DFT results

We ran HSE06+SOC on electron carriers in As7Ga8Sb (F-43m, No. 216) and found that its maximum S²σ/τ at 300 K is 2.1 ×10¹⁰ W/(m K² s), its maximum S²σ/τ at 600 K is 11 ×10¹⁰ W/(m K² s) and its maximum S²σ/τ at 900 K is 28 ×10¹⁰ W/(m K² s). When electron carriers in O6ScTeY (P-31c, No. 163) is calculated with r2SCAN+SOC, the maximum S²σ/τ at 300 K is 17 ×10¹⁰ W/(m K² s), the maximum S²σ/τ at 600 K is 35 ×10¹⁰ W/(m K² s) and the maximum S²σ/τ at 900 K is 42 ×10¹⁰ W/(m K² s).